Pnnm InS(101) on P63mc AlN(0001)A was studied in r²SCAN+rVV10 with HSE06 band edges, where its valence offset (film less substrate) equals 1.47 eV and its conduction offset (film less substrate) equals -2.28 eV.
Within r²SCAN+rVV10 with HSE06 band edges, tetragonal iron(II) fluoride (110) on a tetragonal manganese(II) fluoride (110) substrate is found to have a valence offset (film less substrate) of 1.38 eV and a conduction offset (film less substrate) of 0.272 eV.
P63/mmc MoTe2(0001) on R-3m KErS2(0001) was studied in r²SCAN+rVV10 with HSE06 band edges (remark: 4f levels left out), where its valence offset (film less substrate) equals -0.62 eV and its conduction offset (film less substrate) equals -2.61 eV.
Cmcm CsCuO(100) on R-3c Ga2O3(01-12) was studied in r²SCAN+rVV10 with HSE06 band edges, where its valence offset (film less substrate) equals 2.99 eV and its conduction offset (film less substrate) equals 0.540 eV.
I-42d ZnGeP2(100) on Pna21 CdP2(100) was studied in r²SCAN+rVV10 with HSE06 band edges, where its valence offset (film less substrate) equals 0.23 eV and its conduction offset (film less substrate) equals -0.02 eV.
cubic ruthenium monosilicide (100) on a cubic boron arsenide (100) substrate, coincidence cell 2 was studied in r²SCAN+rVV10 with HSE06 band edges, where its valence offset (film less substrate) equals -0.0873 eV and its conduction offset (film less substrate) equals -1.15 eV.
spinel magnesium indium sulfide (100) on a cubic barium selenide (100) substrate was studied in r²SCAN+rVV10 with HSE06 band edges, where its valence offset (film less substrate) equals -0.741 eV and its conduction offset (film less substrate) equals -0.681 eV.
Within r²SCAN+rVV10 with HSE06 band edges, I4/mcm Ba3TiS5(001) on Pm-3m RbMnF3(100) is found to have a valence offset (film less substrate) of 2.72 eV and a conduction offset (film less substrate) of -0.56 eV.
trigonal CaMg$_{2}$Bi$_{2}$(0001) on a cubic gallium arsenide (111)B substrate was studied in r²SCAN+rVV10 with HSE06 band edges, where its valence offset (film less substrate) equals 0.255 eV and its conduction offset (film less substrate) equals -0.481 eV.
Within r²SCAN+rVV10 with HSE06 band edges, F-43m AlP(110) on Fm-3m BaTe(100) is found to have a valence offset (film less substrate) of -0.404 eV and a conduction offset (film less substrate) of -0.182 eV.
hexagonal tungsten disulfide (0001) on a tetragonal Cu$_{2}$CdSiTe$_{4}$(103) substrate was studied in r²SCAN+rVV10 with HSE06 band edges, where its valence offset (film less substrate) equals -0.60 eV and its conduction offset (film less substrate) equals -0.24 eV.
P63mc AlN(10-10) on Pnnm OsSb2(110), fit 3 was studied in r²SCAN+rVV10 with HSE06 band edges, where its valence offset (film less substrate) equals -1.68 eV and its conduction offset (film less substrate) equals 3.08 eV.